Simulation summary

When SrB2O4 (Pbcn) is calculated with r2SCAN+rVV10, the conventional cell volume is 337.7 Å³ and the number of atoms in the cell is 28. We ran rVV10 on ZrTiSe2Te2 (P3m1) and found that its unit cell volume is 162.0 Å³ and its number of formula units Z is 1. We ran DFT (PBEsol) on AlB2N3 (Cmc21) and found that its unit-cell volume is 172.4 Å³, its number of formula units Z is 4 and its volume per atom is 7.182 Å³. When BaMgAu2Al2 (P-3m1) is calculated with hybrid DFT (HSE06), the conventional cell volume is 140.1 Å³, the number of formula units Z is 1 and the volume per atom is 23.35 Å³. When CdMnTe2 (R3m) is calculated with DFT-LDA (remark: not the ground state), the unit cell volume (hexagonal axes, 12 atoms) is 376.4 Å³. We ran DFT (r2SCAN) on chalcopyrite MgSiN2 (I-42d) and found that its conventional cell volume is 169.0 Å³, its number of atoms in the cell is 16 and its volume per atom is 10.56 Å³. We ran DFT (r2SCAN) on tetragonal scheelite BiVO4 (I41/a) and found that its unit cell volume is 304.8 Å³ and its number of formula units Z is 4. We ran DFT (r2SCAN) on FeTi6SbO16 (C2/m) and found that its cell volume V (Z = 2) is 507.4 Å³ and its volume per atom is 10.57 Å³. When lutetium(III) chloride (LuCl3) (P63/m) is calculated with r2SCAN+D3(BJ), the cell volume (8 atoms) is 193.3 Å³. When Li2CdSnS4 (I-42m) is calculated with vdW-DF3-opt2, the unit cell volume (Z = 2) is 358.5 Å³. When Nb2CN (P4/mmm) is calculated with DFT (r2SCAN), the unit cell volume is 43.92 Å³, the number of formula units Z is 1 and the volume per atom is 10.98 Å³. We ran DFT (PBE) on Dy6Co3Sn14 (Pmm2) and found that its cell volume (Z = 1) is 551.1 Å³ and its volume per atom is 23.96 Å³. When Sr2IrPtIn4 (Amm2) is calculated with PET-OMat-S (machine-learned potential), the unit cell volume (16 atoms) is 400.6 Å³. We ran DFT (PBE) on gallium(II) selenide (GaSe) (P63/mmc) and found that its unit cell volume is 85.68 Å³ and its number of formula units Z is 2. When Ga2CrO5 (P-1) is calculated with r2SCAN+U, the unit cell volume (Z = 4) is 340.2 Å³. We ran hybrid DFT (HSE06) on Au3Zn8 (C2/m) and found that its unit-cell volume is 335.5 Å³ and its number of formula units Z is 2. When MgAg5Zn2 (I4/mmm) is calculated with DFT (r2SCAN), the unit cell volume is 264.8 Å³, the number of atoms in the cell is 16 and the volume per atom is 16.55 Å³. We ran vdW-DF-cx on RuPt (P4/mmm) and found that its volume of the unit cell is 28.55 Å³, its number of atoms in the cell is 2 and its volume per atom is 14.27 Å³. When ScNbNi2Sn2 (R3m) is calculated with DFT (r2SCAN), the cell volume V (hexagonal axes) is 328.1 Å³, the number of atoms in the cell is 18 and the volume per atom is 18.23 Å³. When NbMoCo4 (F-43m) is calculated with DFT (PBEsol), the conventional cell volume (Z = 4) is 285.2 Å³. When MgBi2O6 (P42/mnm) is calculated with DFT (PBEsol), the unit cell volume is 231.2 Å³ and the number of atoms in the cell is 18. When NbSi (Pnma) is calculated with DFT (r2SCAN), the cell volume is 122.9 Å³ and the number of atoms in the cell is 8. We ran DFT (r2SCAN) on Zr3Ti3MnSb2 (P-62m) and found that its unit cell volume (Z = 1) is 178.9 Å³ and its volume per atom is 19.88 Å³. When ZnGa2SnAs4 (I-42m) is calculated with DFT (r2SCAN), the cell volume V is 384.0 Å³ and the number of atoms in the cell is 16. When Nb4W2CoCu (R-3m) is calculated with DFT (PBEsol), the unit-cell volume (hexagonal axes, 24 atoms) is 373.7 Å³. When Mg3ZnSe4 (P-43m) is calculated with PET-OMat-S (machine-learned potential), the unit cell volume is 209.1 Å³ and the number of formula units Z is 1. When InAsS3 (Cmc21) is calculated with optB88-vdW, the unit cell volume (20 atoms) is 446.5 Å³ and the volume per atom is 22.33 Å³. We ran hybrid DFT (HSE06) on K3AlF6 (I4/m) and found that its volume of the conventional unit cell (Z = 2) is 315.6 Å³ and its volume per atom is 15.78 Å³. When Ta8Cr (I4/mmm) is calculated with DFT (r2SCAN), the cell volume is 312.2 Å³ and the number of formula units Z is 2. We ran r2SCAN+rVV10 on Sc3Zr2ZnSb3 (P63/mcm) and found that its conventional cell volume is 376.6 Å³ and its number of formula units Z is 2. When palladium monogermanide (PdGe) (P213) is calculated with r2SCAN+SOC, the conventional cell volume is 125.6 Å³ and the number of atoms in the cell is 8. We ran SevenNet-l3i5 (machine-learned potential) on Th2In (I4/mcm) and found that its volume of the conventional unit cell is 369.3 Å³ and its number of formula units Z is 4.